AM05 predicts that CaMoN₂ (space group P6₃/mmc, No. 194) has a unit cell volume (Z = 2) of 87.86 Å³ and a volume per atom of 10.98 Å³.
DFT (r2SCAN) predicts that Sc2Ru3Ni3C2 (space group P-4m2) has a unit cell volume (10 atoms) of 123.7 Å³.
OFR2 gives LaNb₂Al₄ (space group I4/mmm, No. 139) a cell volume (Z = 2) of 266.0 Å³ and a volume per atom of 19.00 Å³.
DFT (r2SCAN) predicts that Cs₃Ta₂As₄O₁₂Cl (space group R3̄, No. 148) has a volume of the conventional unit cell (hexagonal axes, 66 atoms) of 1321 Å³.
MACE-MPA-0 (machine-learned potential) predicts that HfCr₂Ta₃N₆ (space group Pmm2, No. 25) has a volume of the conventional unit cell (12 atoms) of 124.3 Å³.
r²SCAN+D4 predicts that 3R-WS₂ (space group R3m, No. 160) has a unit cell volume (hexagonal axes, 9 atoms) of 164.1 Å³ and a volume per atom of 18.23 Å³.
MACE-MPA-0 (machine-learned potential) gives PdNiSb (space group F4̄3m, No. 216) a unit-cell volume (12 atoms) of 212.7 Å³ and a volume per atom of 17.72 Å³.
SOGGA gives BaSb₂ (space group I4₁/amd, No. 141) a cell volume V (Z = 4) of 373.0 Å³.
r²SCAN+D4 gives C₈H₆N₂O₂S₄ (space group P1̄, No. 2) a conventional cell volume of 270.7 Å³ and a number of formula units Z of 1.
DFT-PBEsol predicts that YCu₄Al₈ (space group I4/mmm, No. 139) has a conventional cell volume of 388.0 Å³ and a number of atoms in the cell of 26.
DFT (LDA) gives MgSO₄ (space group I4₁/amd, No. 141) a cell volume (24 atoms) of 235.0 Å³ and a volume per atom of 9.790 Å³.
vdW-DF-cx gives GeO₂ (space group P4₃2₁2, No. 96) a unit-cell volume of 167.7 Å³, a number of atoms in the cell of 12 and a volume per atom of 13.98 Å³.
DFT (r2SCAN) gives Mg₃Pd₂Ag₃ (space group P6̄2m, No. 189) a volume of the conventional unit cell of 137.3 Å³, a number of atoms in the cell of 8 and a volume per atom of 17.16 Å³.
DFT (r2SCAN) gives AuCd-type NbPt a cell volume V (Z = 2) of 64.86 Å³.
hybrid DFT (HSE06) gives MgCu2SiSe4 (space group Pmn21) a unit cell volume (16 atoms) of 356.8 Å³ and a volume per atom of 22.30 Å³.
BEEF-vdW predicts that Ta₅MoCN₅ (space group P3m1, No. 156) has a volume of the conventional unit cell (Z = 1) of 131.6 Å³.
DFT (r2SCAN) predicts that CaRu₄O₈ (space group I4/m, No. 87) has a unit-cell volume (26 atoms) of 273.3 Å³.
rev-vdW-DF2 predicts that Bi₂O₂Te (space group I4/mmm, No. 139) has a volume of the conventional unit cell (10 atoms) of 204.5 Å³ and a volume per atom of 20.45 Å³.
PET-OMAD-S (machine-learned potential) gives Cd₅SeTe₄ (space group R3m, No. 160) a cell volume (hexagonal axes) of 989.5 Å³, a number of formula units Z of 3 and a volume per atom of 32.98 Å³.
DFT-PBE predicts that Gd₂ZnS₄ (space group Fd3̄m, No. 227) has a volume of the conventional unit cell of 1374 Å³, a number of atoms in the cell of 56 and a volume per atom of 24.54 Å³.
DFT (r2SCAN) gives Ba₂Mn₂CuAlAs₄ (space group P4̄m2, No. 115) a conventional cell volume (Z = 1) of 227.2 Å³.
DFT-PBEsol gives TiGe₃ (space group Cmcm, No. 63) a unit cell volume of 262.6 Å³ and a number of atoms in the cell of 16.
r²SCAN+rVV10 gives Ca₃Mg₅F₁₆ (space group P2₁/c, No. 14) a conventional cell volume of 565.4 Å³, a number of formula units Z of 2 and a volume per atom of 11.78 Å³.
SevenNet-l3i5 (machine-learned potential) gives ScHfPtPd (space group F4̄3m, No. 216) a volume of the unit cell of 291.2 Å³ and a number of atoms in the cell of 16.